DFT results

We ran r2SCAN on ilmenite-type CuVO3 in R-3 and found that its stiffness coefficient c11 is 300 GPa, its stiffness coefficient c12 is 158 GPa, its stiffness coefficient c13 is 105 GPa, its stiffness coefficient c33 is 215 GPa, its stiffness coefficient c44 is 18.4 GPa and its stiffness coefficient c14 is 16.1 GPa. When InAu6Mn in C2/m is calculated with r2SCAN, the stiffness coefficient c44 is 30.6 GPa, the stiffness coefficient c55 is 17.8 GPa, the stiffness coefficient c66 is 32.2 GPa, the stiffness coefficient c15 is -10.5 GPa, the stiffness coefficient c25 is -0.5 GPa and the stiffness coefficient c35 is 3.6 GPa.